First-principles data

Crystal & Space group & Case & Functional & Remark & Result & measured \\
\hline
spinel magnesium gallium oxide & - & temperature: 300 & DFT-r2SCAN & - & lattice thermal conductivity in its best direction at 300 K by the Boltzmann equation in r2SCAN 22.40 W/(m K); mean lattice thermal conductivity with one isotope of each element at 300 K by the Boltzmann equation in r2SCAN 22.64 W/(m K); share of the heat-carrying phonons' scattering that is by four-phonon collisions at 300 K by the Boltzmann equation in r2SCAN 3.4 %; free path beyond which half of the heat is carried at 300 K by the Boltzmann equation in r2SCAN 147.8 nm; lattice thermal conductivity along a at 300 K by the Boltzmann equation in r2SCAN 22.40 W/(m K); lattice thermal conductivity along b at 300 K by the Boltzmann equation in r2SCAN 22.40 W/(m K) & thermal conductivity 16.26 W/(m K) (spinel, single crystal, 298 K) \\
orthorhombic ordered ScP0.25As0.75 & Cmmm, #65 & -3% uniaxial strain along [010] & DFT-r2SCAN & - & lowest optical phonon at the zone centre (negative if imaginary) 122.8 cm⁻¹ & - \\
tetragonal PdTa & P4/mmm, #123 & - & BEEF-vdW & - & lowest optical phonon at the zone centre (negative if imaginary) 121.8 cm⁻¹ & - \\
orthorhombic HMnNiO3 & Cmc21, #36 & at 600 K & r2SCAN+U & - & lattice thermal conductivity 9.2 W/(m K); isotopically pure lattice thermal conductivity 9.2 W/(m K); lattice thermal conductivity in 100 nm grains 7.0 W/(m K); lattice thermal diffusivity 2.4 mm²/s; isochoric heat capacity 3.77 MJ/(m³ K); heat capacity weighted anharmonic linewidth percent of frequency 3.5 & - \\
orthorhombic N4Nb2VZr & Pmm2, #25 & - & PBEsol+DMFT & - & largest lasting moment of a d shell in the paramagnet 0.247 μB; largest instantaneous moment of a d shell 1.721 μB; mass enhancement of the quasiparticles 1.182 & - \\
triclinic ordered Na0.5Li0.5HSe & P1, #1 & - & DFT-r2SCAN & - & mean electronic relative permittivity 3.032; long-wavelength refractive index (mean over directions) 1.741 & - \\
orthorhombic Ag2AlGaSr & Imm2, #44 & - & DFT-r2SCAN & - & mean Bader charge (Sr) 1.41 e; mean Bader charge (Ag) -0.69 e; mean Bader charge (Ga) -0.81 e; mean Bader charge (Al) 0.78 e & - \\
YPaO4 & I41/amd & temperature: 300 & DFT-r2SCAN & - & lattice thermal conductivity along c at 300 K by the Boltzmann equation in r2SCAN 9.63 W/(m K) & - \\
monoclinic CrS6ScY2 & P21/c, #14 & (111) surface, terminated by S over 3 S & DFT-r2SCAN & - & outer atoms move out from slab middle (S) -0.10 Å & - \\
tetragonal InIrMg2 & P4/mmm, #123 & - & DFT-r2SCAN & - & states at the Fermi level 0.30 per eV per atom & - \\
beta-plumbous oxide & - & Tl incorporated on the Pb sublattice & r2SCAN+rVV10, against HSE06's band edges & - & defect's deepest level, from the nearer band edge 0.90 eV; defect's donor level, below the conduction-band bottom 2.07 eV; defect's acceptor level, above the valence-band top 0.90 eV; defect's classical barrier to capture 0.47 eV; peak energy of the acceptor's emission 1.24 eV & - \\
trigonal Mn2PS6 & P-31m, #162 & at 300 K & r2SCAN+rVV10 & - & cubic forces at classical thermal displacements percent of harmonic 15; four phonon percent of heat carrying phonons scattering 6; tunnelling percent of conductivity 1 & - \\
orthorhombic ordered CaCdSi0.5Ge0.5 & Imma, #74 & - & DFT-HSE06 & doubtful & density of states within about 0.4 eV of the Fermi level 0.144 states/eV per atom & - \\
β-HfMo2O8 & C2/c & (110) surface & DFT-r2SCAN & - & surface energy 0.56 J/m² & - \\
cubic BiIrTi & F-43m, #216 & - & DFT-r2SCAN & - & bulk modulus 151 GPa & - \\
rhombohedral Cr2GaO6Sc & R3, #146 & at 300 K & r2SCAN+U & - & lattice thermal conductivity (a) 17 W/(m K); lattice thermal conductivity (b) 17 W/(m K); lattice thermal conductivity (c) 16 W/(m K) & - \\
tetragonal CH5B9Br5Cs & P4/nmm, #129 & (001) surface, terminated by H over C, 4 H, 4 B and 4 B & r2SCAN+rVV10 & - & outer atoms move out from slab middle (H) 0.02 Å & - \\
hexagonal Al3IrSn2Y3 & P-62m, #189 & - & DFT-r2SCAN & - & field gradient Vzz (Y) 2.60 ×10²¹ V/m²; field gradient's asymmetry (Y) 0.46; field gradient Vzz (Al) -2.98 ×10²¹ V/m²; field gradient's asymmetry (Al) 0.18; quadrupole coupling size (Al) 10.6 MHz; highest NQR line (Al) 3.15 MHz & - \\
orthorhombic Fe11Si & Cmmm, #65 & - & TM & - & calculated band gap 0.00 eV & - \\
WC-type MoN & P-6m2 & at 600 K & DFT-r2SCAN & metallic, and in good metals electrons carry most of the heat; the lattice part leaves out scattering by electrons, so may be too high & lattice thermal conductivity (a) 6.4 W/(m K); lattice thermal conductivity (b) 6.4 W/(m K); lattice thermal conductivity (c) 9.3 W/(m K) & - \\
monoclinic ordered Mg0.75Zn0.25Se0.5S0.5 & Pm, #6 & 2 + 2 superlattice & DFT-r2SCAN & - & median energy of the optical transitions 6.960 eV & - \\
monoclinic C3NbTi5 & C2/m, #12 & (100) surface & RPBE & - & adsorption energy of H by RPBE -1.22 eV; adsorption energy of N by RPBE -2.24 eV; adsorption energy of H less that of N by RPBE 1.018 eV & - \\
GeTiO4 & C2 & on the lattice of GeSiO4 & DFT-HSE06 & - & calculated smallest direct gap 5.696 eV & - \\
tetragonal GeInK & P4/nmm, #129 & - & DFT-r2SCAN & - & mean Bader charge (K) 0.74 e; mean Bader charge (In) 0.21 e; mean Bader charge (Ge) -0.95 e & - \\